Computed values

When Lu₂C₃Cl₂ [P3̄m1] is calculated with r²SCAN+D4, the magnetic moment is 0.00 μB/formula unit.

When Pb₃Mo₂O₉ [R3̄m] is calculated with r²SCANh, the total magnetic moment per formula unit is 0.00 μ_B.

When Mg2Nb2MoO8 [C2/c] is calculated with r²SCAN+U, the total spin moment is 1.00 μB per formula unit.

When Hf₅Mn₄Cu [P4/mmm] is calculated with r2SCAN, the magnetic moment is 0.00 μB per formula unit.

We ran r²SCANh on BaCdSe₂ [I4/mcm] and found that its total magnetic moment is 0.00 μB/formula unit.

We ran rev-vdW-DF2 on Sc₃C₂Cl [P3̄m1] and found that its M_tot is 0.00 μB per formula unit.

We ran r²SCAN+rVV10 on B₁₄As₃P₁₁ [C2] and found that its total spin moment is 0.00 μB per formula unit.

We ran r2SCAN on Co₄Al₃Ge [P4/mmm] (remark: another spin order may be lower) and found that its total spin moment per formula unit is 1.68 μB.

We ran r2SCAN on Sc2RuHg [P4/mmm] and found that its magnetic moment is 0.00 μB/formula unit.

We ran TASK on NdO₂ [C2/m] (remark: other calculations of this phase find no net moment) and found that its net moment is 3.0 μB/formula unit.

When BaFe₂O₄ [P2₁] is calculated with r²SCAN+U, the total magnetic moment is 0.00 μB/formula unit.

When Cu₅Si [P6̄2m] is calculated with r2SCAN, the magnetic moment is 0.00 μB per formula unit.

When Na3Sr3GaAs4 [P63mc] is calculated with r²SCAN+rVV10, the magnetic moment is 0.00 μB per formula unit.

When Ag2HgBr4 [I-4] is calculated with r2SCAN, the magnetic moment is 0.00 μB/formula unit.

We ran r2SCAN on KMnCrSe₂ [I4̄m2] and found that its total magnetic moment is 0.00 μB per formula unit.

We ran N12 on Re₂MoS₅Te [P3m1] and found that its magnetic moment is 0.42 μB/formula unit.

We ran r²SCAN+D4 on WMo2Se6 [P-6m2] and found that its magnetic moment is 0.00 μB/formula unit.

We ran r2SCAN on Mg₅B₄ [Immm] and found that its total magnetic moment is 0.00 μB/formula unit.

We ran r²SCAN+rVV10 on CsSnI₂Cl [Pnma] and found that its magnetic moment is 0.00 μB per formula unit.

When Rh₇PdZn₆Te [Pmm2] is calculated with r2SCAN, the total magnetic moment per formula unit is 0.00 μ_B.

When Pa₅Bi₃ [P6₃/mcm] is calculated with r²SCAN+rVV10, the magnetic moment is 6.92 μB/formula unit.

We ran r²SCAN+rVV10 on TlScZrS₆ [C2/m] and found that its M_tot is 0.00 μB per formula unit.

We ran r2SCAN on RbBO₂ [R3̄c] and found that its M_tot is 0.00 μB per formula unit.

When KLiS [F-43m] is calculated with PBE, the total spin moment is 0.00 μB/formula unit.

When YCo₄Si [P6̄m2] is calculated with r2SCAN, the net moment is 5.57 μB/formula unit.

When Pt2Ni3CoAl6 [Amm2] is calculated with MS-B86bl (remark: another spin order may be lower), the magnetic moment is 1.05 μB/formula unit.

When NiRhH₂ [I4₁/amd] is calculated with PBEsol (remark: the magnetic order is undecided), the magnetic moment is 0.6 μB/formula unit.

We ran r2SCAN on Ti2TaMo2S2 [I4/mmm] and found that its net magnetic moment is 0.00 μB per formula unit.

We ran PBE+U on EuCuZn₄ [Cmmm] (remark: another spin order may be lower) and found that its magnetic moment is 7.18 μB per formula unit.

When Co₃CuIn₄ [P3m1] is calculated with MS-B86bl (remark: another spin order may be lower), the magnetic moment is 5.42 μB per formula unit.

When Pb₂MnMoO₆ [I4/m] is calculated with HSE06 (remark: doubtful; another spin order may be lower), the total magnetic moment is 3.12 μB/formula unit.

When Ti₄GeO₁₀ [I4₁/a] is calculated with r2SCAN, the M_tot is 0.00 μB per formula unit.